Crystal & Space group & Functional & Result \\
\hline
AuLaO$_{3}$Sr & Cmcm & r2SCAN shifted to the HSE06 gap & refractive index at 589 nm (along a) 2.14; refractive index at 589 nm (along b) 2.04; refractive index at 589 nm (along c) 2.18 \\
C$_{7}$H$_{7}$AgO$_{3}$S & P2$_{1}$/c & r2SCAN+rVV10 shifted to the HSE06 gap & refractive index at 589 nm (at 28° from c) 1.66; refractive index at 589 nm (along b) 1.84; refractive index at 589 nm (at 24° from a) 1.89 \\